BAl₂N₃ [Immm, orthorhombic] by PET-MAD-S 1.6 (machine-learned potential) → cell volume V 88.73 Å³, number of formula units Z 2
Ga₃InAs₂Sb₂ [P3m1, trigonal] by PET-MAD-S 1.6 (machine-learned potential) → cell volume V 218.2 Å³, number of atoms in the cell 8
C₄H₈CuN₂O₆ [P2₁/c, monoclinic] by r2SCAN+rVV10 → cell volume V 430.1 Å³, number of atoms in the cell 42
PtNi [P3̄m1, trigonal] by r2SCAN meta-GGA → cell volume V 80.28 Å³, number of atoms in the cell 6
InCuHf [P6₃mc, hexagonal] by r2SCAN+SOC → cell volume V 111.2 Å³, number of atoms in the cell 6
W₂CoYO₈ [Pc, monoclinic] by r2SCAN+U → cell volume V (Z = 2) 286.1 Å³
rock-salt VN [Fm3̄m, cubic] by revPBE → cell volume V (8 atoms) 70.54 Å³
GaZnLi₃S₄ [Pc, monoclinic] by r2SCAN meta-GGA → cell volume V (18 atoms) 327.1 Å³